Computed values

GLLB-SC gives RbIBr₂ (R3̄m) (remark: doubtful) a hole mass (harmonic mean over directions) of 2.455 m_e. DFT-r2SCAN predicts that GaAl₇Sb₂As₆ (Pm) has a hole mass (harmonic mean over directions) of 0.238 m_e. DFT-r2SCAN predicts that Mg₂RuH₆ (Fm3̄m) (-1% uniaxial strain along [111]) (remark: doubtful: two programs disagree under PBEsol) has a hole mass (harmonic mean over directions) of 7.049 m_e. DFT-PBEsol predicts that Na₂HfF₆ (P6̄2m) (remark: doubtful: two programs disagree under PBEsol) has a hole mass (harmonic mean over directions) of 5.646 m_e. DFT-r2SCAN gives alpha′-Ga₂S₃ (Cc) (+1.12% shear strain between [001] and [010]) (remark: doubtful) a hole mass (harmonic mean over directions) of 0.882 m_e. DFT-PBEsol predicts that Ga2Al2BAs5 (P1) (P1 order with 63% unlike pairs) (remark: doubtful: it relaxed to a cell whose proportions differ from the given one's by over 8%) has a hole mass (harmonic mean over directions) of 0.162 m_e and an energy relative to the Cm order with 58% unlike pairs of -0.045 meV/atom. DFT-r2SCAN gives Pb4ZnS2Te3 (R3m) a hole mass (harmonic mean over directions) of 1.109 m_e. DFT-r2SCAN predicts that ZnPb₄S₄Se (R3m) has a hole mass (harmonic mean over directions) of 0.427 m_e. TASK gives CuGaSi₂O₆ (R3) (remark: doubtful) a hole mass (harmonic mean over directions) of 4.970 m_e. DFT-r2SCAN gives MgZn5Se2Te4 (P3m1) (-1.2% biaxial strain in the (0001) plane) a hole mass (harmonic mean over directions) of 0.350 m_e, an energy relative to the unstrained cell of 2.469 meV/atom and a mean in-plane stress, positive in tension of -1.210 GPa. PBEsol+D3(BJ) gives HgAlAsSe (R3m) a hole mass (harmonic mean over directions) of 0.101 m_e, a shear modulus (Hill average) of 23.96 GPa, a Young's modulus (Hill average) of 64.21 GPa, an elastic constant C11 of 98.66 GPa and an elastic constant C12 of 46.68 GPa. r2SCAN+SOC predicts that LaTaO₄ (Pbca) (+2.4% biaxial strain in the (001) plane, other dimensions held) has a hole mass (harmonic mean over directions) of 1.017 m_e, an energy relative to the unstrained cell of 18.97 meV/atom and a mean in-plane stress, positive in tension of 8.240 GPa. DFT-r2SCAN predicts that Mg2Zn2CdS2Te3 (Cm) has a hole mass (harmonic mean over directions) of 0.474 m_e, a highest zone-centre vibration of the computed cell of 345.0 cm⁻¹ and an energy of mixing from Mg2Cd3S2Te3 and Mg2Zn3S2Te3 in the Imm2 structure of -1.003 meV/atom. vdW-DF-cx gives Sr₂TlInCl₆ (R3) a hole mass (harmonic mean over directions) of 4.870 m_e. WC predicts that Rb₄PdPtSe₄ (C2/m) (remark: doubtful) has a hole mass (harmonic mean over directions) of 1.465 m_e.